First-principles data

1. Rb2Na2P2Se6 [C2/m]: r2SCAN+rVV10 atomic volume 29.9 Å³/atom
2. tetragonal SrLa2Se4 [I-42d]: r2SCAN+rVV10 cV(298 K) 0.248 J/g·K
3. Hf5In3 [P4/mmm]: r²SCAN shortest Hf–Hf distance 3.08 Å, first-neighbor distance r(Hf–In) 3.11 Å, shortest In–In distance 3.11 Å
4. chalcopyrite GaAlAs2 [I-42d], As vacancy: DD-RSH-CAM (remark: further charges may be stable) (3+/1+) level relative to the valence band maximum 0.29 eV, (3+/1+) level's depth below the conduction band minimum 1.85 eV, (1+/1-) level relative to the valence band maximum 1.14 eV, (1+/1-) level's depth below the conduction band minimum 1.00 eV, (1-/3-) level relative to the valence band maximum 1.95 eV, (1-/3-) level's depth below the conduction band minimum 0.19 eV
5. monolayer TiS3 on TaN(100): r2SCAN+rVV10 with HSE06 band edges (remark: the sheet didn't stay whole; this method failed a lab check: a barrier's change between two contacts, against spectra) φBn 0.007 eV, φBp 1.108 eV
6. tetragonal HgCdSn2P4 [I-4]: r2SCAN+rVV10 magnetic moment per atom 0.00 Bohr magnetons per atom
7. LiMnCl4 [P-1]: r2SCAN+U+rVV10 shifted to the HSE06 gap refractive index n (λ → ∞) 1.96, ε∞ 3.86, index of refraction n for 589 nm light 2.12, long-wavelength refractive-index anisotropy 0.312, double refraction for 589 nm light 0.431, photon energy at which the direct absorption coefficient reaches 1 μm⁻¹ 2.46 eV
8. monoclinic CsK3Ag2Sb2 [Pm]: r2SCAN+rVV10 average Bader volume per Cs atom 39.4 Å³, average Bader volume per K atom 24.6 Å³, average Bader volume per Ag atom 33.0 Å³, average Bader volume per Sb atom 51.9 Å³